Computed values

formula	symmetry	case	method	remark	result
NiPdAu2O4	C2/m	-	r2SCAN+U	-	Pugh's ratio B/G 3.42; longitudinal wave velocity 4.69 km s⁻¹; speed of sound (transverse waves) 2.15 km s⁻¹; average elastic wave velocity vm 2.43 km s⁻¹; Debye temp. 312 K; minimum lattice thermal conductivity 0.93 W/m-K
brownmillerite Sr2In2O5	-	-	r2SCAN + SOC	-	thermopower of the undoped material at 900 K assuming DOS-proportional scattering -749 μV/K
Mg2HfO4	Fd-3m	-	HSE06	-	theoretical band gap 6.10 eV
MoCoPt2	C2/m	-	r2SCAN	-	site magnetic moment (max.) 2.08 μB; absolute spin polarisation at the Fermi level 24 %
MnFeB2	Amm2	-	PBEsol+DMFT at 600 K with a fixed double counting, paramagnetic	-	DMFT gap in the paramagnetic phase 0.0 eV; maximum root-mean-square z component of the instantaneous local moment in DMFT 2.38 μB; long-time local moment from DMFT 1.54 μB
BaCa2Bi2	P-3m1	-	r2SCAN+rVV10	-	maximum phonon frequency 204 cm-1; zone-center wavenumber νLO of the highest longitudinal mode 180 cm-1; phonon band centre 104 cm-1; Debye temp. (from avg. phonon frequency) 200 K; max. phononic bandgap width 30 cm-1; zero-point energy 19.4 meV atom⁻¹
YZrCu4Si4	P4/mmm	-	r2SCAN	-	unscreened plasma energy of the conduction electrons 4.13 eV; lowest bulk plasmon energy 17.11 eV; localised surface plasmon Q factor (−ε1/ε2) for 633 nm light 0.00; opaque-surface solar absorptance α_sol 43 %; fraction of daylight transmitted by a 10-nm-thick film 22 %; width of the hyperbolic region 0.00 eV
Ba12MgIn7	R-3	-	r2SCAN	-	formation energy from the elements -0.37 eV atom⁻¹
SmPdCd	P-62m	-	r2SCAN	-	modulus of rigidity (G) 25.0 GPa; tensile modulus 68.4 GPa; Poisson's ratio ν 0.37; density ρ 9.18 g/cm3; B 86.1 GPa; universal anisotropy factor AU 0.34
Hf2Mn2Al	P4/mbm	-	r2SCAN	-	density of states at the Fermi energy 0.63 per eV per atom
(010)-oriented ordered ZnS0.25Se0.75 surface	Cm	thickness t = 9.8 Å	PBEsol	-	surface EA 3.81 eV
Y2IrGa	P2_1/m	-	r2SCAN	-	average QTAIM charge of Y 1.61 e; average QTAIM charge of Ir -2.30 e; average QTAIM charge of Ga -0.92 e
Cd2Sn2BiAs3	C2	-	HSE06	-	theoretical band gap 0.00 eV
Y2Ni3Al9	C2/c	-	r2SCAN	-	bulk resistivity times mean free path along the axis where the product is largest 38.9 ×10⁻¹⁶ Ω m²
NaNiPaSe3	Cmcm	-	r2SCAN	-	Ni quadrupolar coupling constant CQ (absolute value) 8.91 MHz; highest nuclear quadrupole resonance frequency of nickel 4.59 MHz
MgInSi	P21/c	-	r2SCAN	-	net magnetic moment μ 0.00 Bohr magnetons per atom
Li3TaO4	P2/c	absolute temperature 300 K	r2SCAN	-	percentage ratio of third-order to harmonic forces under classical thermal sampling 16; percent of heat-carrying phonon scattering due to four-phonon processes 8; tunnelling contribution as a percentage of thermal conductivity 26
Gd2Cl3	C2/m	-	r2SCAN+rVV10	may be too low, without LO-TO splitting	maximum phonon frequency 252 cm-1
thiogallate-type CdAl2S4	-	-	r2SCAN	-	maximum phonon frequency 501 cm-1; zone-center wavenumber νLO of the highest longitudinal mode 501 cm-1; phonon band centre 257 cm-1; Debye temp. (from avg. phonon frequency) 492 K; max. phononic bandgap width 31 cm-1; zero-point energy 47.7 meV atom⁻¹
Na3TlPa2Te6	C2/m	-	r2SCAN+rVV10	-	electron m* (∥ b) 5.9 m_e; electron m* at 4° relative to the a–b plane normal 6.8 m_e; me* (4° from [100]) 32 m_e
orthorhombic perovskite ScAlO3	-	-	r2SCAN	-	rms displacement of Sc along the a axis at 298 K 0.056 Å; u_rms(Sc) along b at 298 K 0.067 Å; Sc c-axis RMS displacement at 298 K 0.062 Å; rms displacement of Al along the a axis at 298 K 0.055 Å; u_rms(Al) along b at 298 K 0.056 Å; Al c-axis RMS displacement at 298 K 0.056 Å
P-3m1 MgCl2(0001) on P-43m Cu3TaS4(110)	-	-	r2SCAN+rVV10 with HSE06 band edges	-	valence band step from Cu3TaS4 to MgCl2 -4.33 eV; conduction band step from Cu3TaS4 to MgCl2 -0.176 eV
Be2GeS4	I-42m	temperature: 300	r2SCAN	-	largest principal value of the r2SCAN BTE lattice thermal conductivity tensor at 300 K 30.77 W/m-K; direction-averaged phonon thermal conductivity of the isotopically pure crystal at 300 K from the Boltzmann transport equation with r2SCAN 26.54 W/m-K; relative weight of four-phonon processes in the scattering of heat-conducting phonons at 300 K (r2SCAN Boltzmann transport) 3.2 %; mean free path above which phonons carry half of the heat at 300 K (Boltzmann transport, r²SCAN) 139.6 nm; aa component of the lattice thermal conductivity tensor at 300 K (BTE with r2SCAN force constants) 21.73 W/m-K; b-axis κl at T = 300 K obtained by solving the BTE with the r²SCAN functional 21.73 W/m-K
C7H10O5	P1	at p = 2 GPa	HSE06+BSE	-	binding energy of the first direct exciton 3.488 eV; lowest bright exciton energy 4.968 eV; BSE refractive index at 589 nm 1.716